r2SCAN+SOC gives V6IrAl in Pm-3 a unit cell volume (8 atoms) of 107.8 Å³ and a volume per atom of 13.47 Å³.

DFT (PBE) gives monoclinic Cs2Hg3I8 in No. 8 (remark: it relaxed far from the starting structure) a unit cell volume of 1369 Å³ and a number of atoms in the cell of 26.

DFT (PBEsol) gives Ni3PtPd3Al in C2/c a unit cell volume (Z = 4) of 415.1 Å³.

hybrid DFT (HSE06) predicts that AuCu2Sn4 in C2/m has a unit cell volume of 296.0 Å³ and a number of atoms in the cell of 14.

DFT (r2SCAN) gives rhombohedral Ac2SnI2 in No. 166 a unit cell volume (hexagonal axes, 15 atoms) of 691.2 Å³.

DFT (r2SCAN) predicts that trigonal potassium hexahydridosilicate in No. 164 has a unit cell volume (9 atoms) of 110.2 Å³.

r2SCAN+rVV10 predicts that trigonal KPbYCl6 in No. 163 has a unit cell volume of 570.8 Å³ and a number of atoms in the cell of 18.

DFT (r2SCAN) predicts that TlCuZrS3 in Cmcm has a unit cell volume (Z = 4) of 520.8 Å³.

r2SCAN+rVV10 gives orthorhombic Cs2PdAs2 in No. 63 a unit cell volume (20 atoms) of 678.8 Å³ and a volume per atom of 33.94 Å³.

PET-OMat-S (machine-learned potential) gives TlGaSb2 in P4/mmm (remark: doubtful: it relaxed to a cell whose proportions differ from the given one's by over 8%) a unit cell volume (Z = 1) of 110.7 Å³.

DFT (r2SCAN) predicts that monoclinic Sc2AsSb in No. 12 has a unit cell volume of 182.8 Å³, a number of formula units Z of 2 and a volume per atom of 22.85 Å³.

DFT (r2SCAN) gives tetragonal La2MgN2Cl2 in No. 139 a unit cell volume of 261.2 Å³ and a number of atoms in the cell of 14.

DFT (PBEsol) predicts that hexagonal Y3Rh2PtIn3 in No. 189 has a unit cell volume of 187.0 Å³ and a number of formula units Z of 1.

PET-MAD-S 1.6 (machine-learned potential) gives AlGa3N4 in P-43m a unit cell volume of 89.08 Å³ and a number of formula units Z of 1.

r2SCAN+rVV10 gives monoclinic CsZnCrTe3 in No. 11 a unit cell volume (12 atoms) of 390.8 Å³ and a volume per atom of 32.57 Å³.

DFT (r2SCAN) gives tetragonal CuAgIn2Se4 in No. 82 a unit cell volume of 420.1 Å³ and a number of formula units Z of 2.